First-principles data

| Formula | Space group | System | Method | Result |
|---|---|---|---|---|
| Cd2PbSe2S2 | Fmm2 | - | GGA-PBEsol | lowest zone-center optical phonon frequency (negative if imaginary) 52.58 cm^-1 |
| GaSbSSe3 | P1 | - | GGA-PBEsol | lowest zone-center optical phonon frequency (negative if imaginary) 30.73 cm^-1 |
| Mg3SSe2 | Immm | -1% biaxial strain in the (001) plane | r²SCAN | lowest zone-center optical phonon frequency (negative if imaginary) 112.5 cm^-1; lattice thermal conductivity (κxx + κyy + κzz)/3 at 300 K 6.910 W/m-K; isotropic average of the lattice thermal conductivity tensor at 300 K in the absence of isotopic disorder 7.073 W/m-K |
| MnCoPtNi | Pmmm | +1.5% biaxial strain in the (001) plane | HSE | lowest zone-center optical phonon frequency (negative if imaginary) 140.5 cm^-1 |
| Ta3Pd2 | I4/mmm | -1% biaxial strain in the (001) plane | EAM (force field) | lowest zone-center optical phonon frequency (negative if imaginary) 88.43 cm^-1 |
| GeC | P3m1 | - | PET-OMat-S (machine-learned potential) | lowest zone-center optical phonon frequency (negative if imaginary) 99.78 cm^-1 |
| Ca3W2N6 | I4/mmm | -2.4% biaxial strain in the (001) plane | GGA-PBEsol | lowest zone-center optical phonon frequency (negative if imaginary) 73.56 cm^-1 |
| YPd2Al | P63/mmc | +1.12% shear strain between [11-20] and [1-100] | PET-OMAD-S (machine-learned potential) | lowest zone-center optical phonon frequency (negative if imaginary) 77.64 cm^-1 |
| ordered C2Si0.5Ge2.5 | Cm | - | PET-OMat-S (machine-learned potential) | lowest zone-center optical phonon frequency (negative if imaginary) 91.43 cm^-1 |
| Pd3SnSe5 | R3 | - | r²SCAN | lowest zone-center optical phonon frequency (negative if imaginary) 80.05 cm^-1 |
| CsHF | C2/m | at 3 GPa | SOGGA | lowest zone-center optical phonon frequency (negative if imaginary) 34.18 cm^-1; average ε∞ 2.553; n_avg (long-wavelength limit, mean over directions) 1.598 |
| Eu4AgAs | Cmmm | - | rVV10 | lowest zone-center optical phonon frequency (negative if imaginary) 54.02 cm^-1 |
| Mg3Pt2Au | P4/mmm | +0.75% biaxial strain in the (110) plane | r²SCAN | lowest zone-center optical phonon frequency (negative if imaginary) 57.28 cm^-1 |
| 3R-MoSe2 | - | +1% uniaxial strain along [1-100] | rVV10 | lowest zone-center optical phonon frequency (negative if imaginary) 157.0 cm^-1 |
| BaNiZnAl2 | I4mm | - | GGA-PBEsol | lowest zone-center optical phonon frequency (negative if imaginary) 102.7 cm^-1 |
| YRuO3 | Pnma | +1.6% biaxial strain in the (010) plane | MACE-MPA-0 (machine-learned potential) | lowest zone-center optical phonon frequency (negative if imaginary) 65.44 cm^-1 |
| ordered Mg0.6Zn0.4Se0.4Te0.6 | R3m | +3% biaxial strain in the (10-10) plane, other dimensions held | GGA-PBEsol | lowest zone-center optical phonon frequency (negative if imaginary) 28.55 cm^-1 |
| ordered Cs0.25K0.75H | I4/mmm | +2.4% biaxial strain in the (001) plane, other dimensions held | r²SCAN | lowest zone-center optical phonon frequency (negative if imaginary) 56.60 cm^-1; average ε∞ 2.633; n_avg (long-wavelength limit, mean over directions) 1.623; refractive index difference ne − no -0.009 |
| CuCd2GaSe4 | I-4 | -3.6% biaxial strain in the (110) plane | SevenNet-l3i5 (machine-learned potential) | lowest zone-center optical phonon frequency (negative if imaginary) 43.40 cm^-1 |
| Sn2PtS4Se2 | C2/m | -1% biaxial strain in the (100) plane | r2SCAN+D3(BJ) | lowest zone-center optical phonon frequency (negative if imaginary) 57.03 cm^-1 |
| KGa2F7 | Cmmm | - | GGA-PBEsol | lowest zone-center optical phonon frequency (negative if imaginary) 76.02 cm^-1; average ε∞ 2.419; n_avg (long-wavelength limit, mean over directions) 1.555 |
| ordered HgSe0.25Te0.75 | Pm | - | GGA-PBEsol | lowest zone-center optical phonon frequency (negative if imaginary) 14.42 cm^-1 |
| YRuRhAs2 | I-4m2 | - | HSE | lowest zone-center optical phonon frequency (negative if imaginary) 113.1 cm^-1 |
| CrB-type YGe | - | - | PET-OMat-S (machine-learned potential) | lowest zone-center optical phonon frequency (negative if imaginary) 98.86 cm^-1 |